GGA-PBE gives monoclinic TaNbN2 (Cm) a unit-cell volume (16 atoms) of 175.0 Å³.

GGA-PBEsol predicts that Nb2Mo2V3CrC4 (I4mm) has a volume of the conventional unit cell of 274.1 Å³ and a number of atoms in the cell of 24.

r²SCAN gives rhombohedral Pd3Ni2AgIn2 (R3m) a unit cell volume (hexagonal axes) of 367.0 Å³ and a number of atoms in the cell of 24.

r2SCAN+rVV10 predicts that rhombohedral Ge4O3F9 (R3) has a cell volume V (hexagonal axes, 48 atoms) of 614.9 Å³ and a volume per atom of 12.81 Å³.

r²SCAN gives trigonal Ni3ZnAl2 (P-3m1) a unit cell volume of 70.14 Å³, a number of formula units Z of 1 and a volume per atom of 11.69 Å³.

PBE+D3(BJ) predicts that WSSe (P-3m1) has a cell volume of 111.4 Å³ and a number of formula units Z of 2.

SevenNet-l3i5 (machine-learned potential) gives monoclinic HfSnO4 (P2/c) a unit cell volume of 149.4 Å³ and a number of atoms in the cell of 12.

MACE-MPA-0 (machine-learned potential) gives rhombohedral Sc2PC (R-3m) a volume of the conventional unit cell (hexagonal axes, Z = 3) of 185.5 Å³.

GGA-PBEsol gives tetragonal Cs2Ca2AsBi (P4mm) a unit cell volume of 238.5 Å³ and a number of atoms in the cell of 6.

SevenNet-l3i5 (machine-learned potential) gives CuCdGaS3 (Cm) a unit cell volume (12 atoms) of 255.8 Å³.

r²SCAN predicts that B2 ScCd (Pm-3m) has a volume of the conventional unit cell of 43.74 Å³ and a number of formula units Z of 1.

LDA predicts that t-LaVO4 has a unit-cell volume of 347.3 Å³ and a number of atoms in the cell of 24.

HSE06+D3 gives triclinic C18H16N2O4 (P-1) a unit cell volume of 380.6 Å³, a number of atoms in the cell of 40 and a volume per atom of 9.515 Å³.

r²SCAN predicts that Hf2V2Si3Ge (Pm) has a cell volume of 123.0 Å³ and a number of atoms in the cell of 8.

HSE06 predicts that CuAgHgSiTe4 (I-4) has a cell volume of 477.6 Å³ and a number of atoms in the cell of 16.

HSE06 predicts that Ti7Al (P4/mmm) has a conventional cell volume (8 atoms) of 135.7 Å³.